Calculated properties

* cubic RuGe(110)/cubic In2O3(110) junction: r²SCAN+rVV10 work of separation 2.15 J/m², shortest distance across 1.80 Å, interface dipole 0.60 eV
* C14H19N3O3 [No. 2]: r²SCAN+rVV10 electrons per atom (filled shells, N 2p) 3.5, band centre from the valence band top (filled shells, N 2p) -4.15 eV
* CdEuGeS4 [No. 40]: BLYP (remark: in its own antiferromagnetic order) magnetic moment 0.00 μB per atom
* MgBr2 (magnesium dibromide) [No. 122]: PBEsol calculated band gap 4.14 eV; vs measured: MgBr2 (P-3m1): band gap 8.2 eV
* β-YDS [No. 12], 300 K: r2SCAN cubic forces at classical thermal displacements percent of harmonic 13, four phonon percent of heat carrying phonons scattering 14, tunnelling percent of conductivity 3
* BaNi2S4 [P21/m]: r²SCAN with spin–orbit coupling (remark: The undoped crystal's own electrons and holes change the coefficient by 10 μV/K or more up to 10¹⁸ per cm³ at 600 K and up to 10²⁰ at 900 K, and the second set's often at heavier doping and lower temperature too. Those values, of which some even have their sign reversed, hang on the gap, and on giving electrons and holes the same relaxation time. r2SCAN usually makes a gap too narrow. HSE06 gives these bands a gap of 1.95 eV) undoped Seebeck coefficient (600 K) -375 μV/K, undoped Seebeck coefficient (900 K) -320 μV/K
* Bi3AsS2Se4 [No. 8]: HSE06+D3(BJ) volume 25.2 Å³ per atom
* Hg3SbBr3 [No. 6]: r²SCAN+rVV10 shifted to the HSE06 gap refractive index at long wavelengths 2.72, electronic permittivity 7.38, refractive index at 589 nm 2.80, birefringence at long wavelengths 0.509, birefringence at 589 nm 0.538, onset of direct absorption at 1 per μm 1.14 eV
* Ca2Pt4AlSi3 [P-4m2]: r2SCAN interband ε2 (0.5 eV) 81, interband ε2 (0.75 eV) 66, interband ε2 (1 eV) 44, interband ε2 (1.25 eV) 26, interband ε2 (1.5 eV) 18, interband ε2 (2 eV) 11
* Na2AgF3 [Immm]: PET-MAD-S 1.6 (machine-learned potential) lowest optical phonon at the zone centre (negative if imaginary) 79.38 cm⁻¹
* AlPtMnTi [No. 216]: r2SCAN highest phonon frequency 411 cm-1, highest longitudinal phonon frequency at gamma 360 cm-1, mean phonon frequency 238 cm-1, Debye temperature of the mean phonon frequency 457 K, widest phonon gap 64 cm-1, zero point energy 44.3 meV/atom
* θ-aluminium oxide, substitutional Hf impurity at the Al site paired with a substitutional Mg impurity at the Al site (Hf(Al)–Mg(Al)): r2SCAN binding energy (positive if they attract) (Hf_Al(+1) + Mg_Al(-1) → Hf_Al–Mg_Al(0)) 0.68 eV, binding energy (positive if they attract) (Hf_Al(0) + Mg_Al(-1) → Hf_Al–Mg_Al(-1)) 0.18 eV, binding energy (positive if they attract) (Hf_Al(-1) + Mg_Al(-1) → Hf_Al–Mg_Al(-2)) -0.17 eV
* Ge0.9Tb0.1O1.95 on top of GaN: r²SCAN with hybrid band edges (remark: a learned potential made the glass; 4f levels left out) hole barrier 2.202 eV
* Sn2Na3ClF6 [No. 167], missing F atom (V(F)): HSE06 transition level above valence band (+1/0) 3.27 eV, transition level below conduction band (+1/0) 0.96 eV, transition level above valence band (0/-1) 3.49 eV, transition level below conduction band (0/-1) 0.75 eV
* TaCoSi [Pnma], electrons: HSE06 with spin–orbit coupling Seebeck coefficient at 900 K (doping 1e+18 per cm³) -1 μV/K, Seebeck coefficient at 900 K (doping 1e+19 per cm³) -1 μV/K, Seebeck coefficient at 900 K (doping 1e+20 per cm³) -3 μV/K, Seebeck coefficient at 900 K (doping 1e+21 per cm³) -21 μV/K
* Ba2N [R-3m], (10-11) surface, ending in Ba over N: r²SCAN+rVV10 tensile surface stress averaged over directions 0.4 N/m
* Ga3Al5P6As2 [Pm]: DD-r²SCANH calculated widest gap near the Fermi level 2.154 eV, calculated gap between filled and empty levels 2.154 eV
* SnGe3Te4 [No. 31]: r²SCAN with spin–orbit coupling (remark: The undoped crystal's own electrons and holes change the coefficient by 10 μV/K or more up to 10¹⁸ per cm³ at 600 K and up to 10¹⁹ at 900 K, and the second set's often at heavier doping and lower temperature too. Those values hang on the gap, and on giving electrons and holes the same relaxation time. r2SCAN usually makes a gap too narrow. HSE06 gives these bands a gap of 0.64 eV) undoped Seebeck coefficient with scattering by density of states (300 K) 306 μV/K, undoped Seebeck coefficient with scattering by density of states (600 K) 267 μV/K, undoped Seebeck coefficient with scattering by density of states (900 K) 207 μV/K
* Zr4MnBi [Pnma]: r2SCAN states at the Fermi level 0.57 per eV per atom
* Ca2Ge (dicalcium germanide) [No. 225]: HSE06 (remark: without LO-TO splitting) highest zone-center phonon 193 cm⁻¹
* PbBa3Cl4F4 [No. 99]: HSE06 calculated band gap 5.55 eV
* LiNbO3-type zinc metagermanate [No. 161], substitutional Al impurity at the Ge site (Al(Ge)): r²SCAN with HSE06 band edges transition level above valence band (0/-1) 0.73 eV, transition level below conduction band (0/-1) 2.94 eV
* C10H4N4S4 [No. 14]: r²SCAN+rVV10 shifted to the HSE06 gap refractive index at long wavelengths 2.22, electronic permittivity 4.93, refractive index at 589 nm 2.79, birefringence at long wavelengths 0.331, birefringence at 589 nm 1.077, onset of direct absorption at 1 per μm 2.21 eV
* Hf2Ga3Al [Cmmm]: r2SCAN interband ε2 (3 eV) 21, interband ε2 (5 eV) 11